DFT results

YGe<sub>2</sub>NbO<sub>8</sub> in I-4, No. 82
functional: HSE06
volume of the conventional unit cell: 252.1 Å³
number of formula units Z: 2
volume per atom: 10.50 Å³

Ga<sub>2</sub>AsN in Cm, No. 8
functional: PET-MAD-S 1.6 (machine-learned potential)
unit-cell volume: 389.5 Å³
number of formula units Z: 6

CrGeTe<sub>3</sub> in Fdd2, No. 43
functional: r2SCAN+rVV10
cell volume (Z = 16): 2248 Å³
volume per atom: 28.10 Å³

AgLi<sub>2</sub>B<sub>2</sub> in P-6m2, No. 187
functional: r2SCAN
conventional cell volume (5 atoms): 58.70 Å³

GaSb
functional: revTPSS
conventional cell volume (8 atoms): 229.5 Å³
volume per atom: 28.69 Å³

InCuSiS<sub>4</sub> in I-4, No. 82
functional: r2SCAN+rVV10
unit cell volume: 299.0 Å³
number of formula units Z: 2
volume per atom: 21.36 Å³

SnGa<sub>2</sub>Au<sub>2</sub>Sr in P-3m1, No. 164
functional: r2SCAN
unit cell volume: 135.8 Å³
number of formula units Z: 1
volume per atom: 22.64 Å³

Nd<sub>3</sub>GdB<sub>4</sub>O<sub>12</sub> in P1, No. 1
functional: r2SCAN
cell volume V (Z = 1): 242.6 Å³
volume per atom: 12.13 Å³

Zn<sub>2</sub>Cd<sub>2</sub>Mg<sub>2</sub>Se<sub>3</sub>S<sub>3</sub> in P1, No. 1
functional: SevenNet-l3i5 (machine-learned potential)
unit cell volume: 298.6 Å³
number of atoms in the cell: 12

Li2CaTiO4 in I-42m
functional: r2SCAN
unit-cell volume (16 atoms): 177.6 Å³

Cr<sub>7</sub>KO<sub>12</sub> in R-3, No. 148
functional: PBE+U
unit cell volume (hexagonal axes): 619.2 Å³
number of formula units Z: 3
volume per atom: 10.32 Å³

AlAsO<sub>4</sub> in Cmmm, No. 65
functional: r2SCAN
volume of the unit cell (12 atoms): 107.3 Å³

Ge<sub>3</sub>Si<sub>2</sub>C in P3m1, No. 156
functional: HISS
unit cell volume (6 atoms): 106.7 Å³
volume per atom: 17.78 Å³

NiPd in P-6m2, No. 187
functional: CHGNet 0.3.0 (machine-learned potential)
cell volume (2 atoms): 26.75 Å³

Cd<sub>2</sub>MgAsClI<sub>2</sub> in Pm, No. 6
functional: PBEsol
unit-cell volume: 236.3 Å³
number of atoms in the cell: 7

ZnCaSiGeN<sub>4</sub> in I-4, No. 82
functional: PBEsol
unit cell volume: 190.6 Å³
number of atoms in the cell: 16

Fe<sub>2</sub>Mn<sub>2</sub>AsS in Cmcm, No. 63
functional: r2SCAN
conventional cell volume (24 atoms): 365.8 Å³

body-centered tetragonal Li<sub>3</sub>BN<sub>2</sub>
functional: PET-OMat-S+D3(BJ) (machine-learned potential)
unit cell volume: 425.6 Å³
number of atoms in the cell: 48
volume per atom: 8.866 Å³

Pt<sub>5</sub>S<sub>4</sub> in P2<sub>1</sub>/c, No. 14
functional: GFN1-xTB (tight binding)
cell volume V: 328.7 Å³
number of formula units Z: 2

Zn<sub>3</sub>CdS<sub>3</sub>Se in P3m1, No. 156
functional: Stillinger-Weber (force field)
volume of the conventional unit cell: 174.4 Å³
number of formula units Z: 1
volume per atom: 21.80 Å³

Si<sub>2</sub>As in R-3, No. 148
functional: HSE06+D3
unit cell volume (hexagonal axes): 1088 Å³
number of atoms in the cell: 54
volume per atom: 20.15 Å³

Zn<sub>3</sub>Cu<sub>2</sub>S<sub>4</sub> in P2<sub>1</sub>, No. 4
functional: r2SCAN+rVV10
unit cell volume: 641.9 Å³
number of formula units Z: 4

Rh<sub>3</sub>LaB<sub>2</sub> in P6/mmm, No. 191
functional: r2SCAN
conventional cell volume: 81.84 Å³
number of formula units Z: 1

Ga<sub>6</sub>RhLa in P4/mmm, No. 123
functional: optB88-vdW
unit cell volume (8 atoms): 156.5 Å³